Calculated properties

| Formula | Symmetry | Functional | Result |
|---|---|---|---|
| KAlO2 | R-3m | DFT (r2SCAN) | volume of the conventional unit cell (hexagonal axes) 133.7 Å³; number of atoms in the cell 12; volume per atom 11.14 Å³ |
| Mg2HgS3 | Cmc21 | r2SCAN+rVV10 | volume of the conventional unit cell 561.1 Å³; number of atoms in the cell 24 |
| CsUO3Cl | P2_1/m | DFT (PBE) | volume of the conventional unit cell 290.9 Å³; number of formula units Z 2; volume per atom 24.24 Å³ |
| CeTeCl | Pnma | r2SCAN+rVV10 | volume of the conventional unit cell 330.4 Å³; number of formula units Z 4 |
| Li3V4O12 | P-1 | r2SCAN+rVV10 | volume of the conventional unit cell (Z = 2) 375.1 Å³; volume per atom 9.870 Å³ |
| SrTiF6 | R-3m | DFT (PBEsol) | volume of the conventional unit cell (hexagonal axes) 308.6 Å³; number of atoms in the cell 24; volume per atom 12.86 Å³ |
| Ba3SrNb2O9 | P-3m1 | DFT (PBEsol) | volume of the conventional unit cell (15 atoms) 232.7 Å³ |
| Cd2ZnTe3 | P3m1 | Stillinger-Weber (force field) | volume of the conventional unit cell 191.7 Å³; number of atoms in the cell 6 |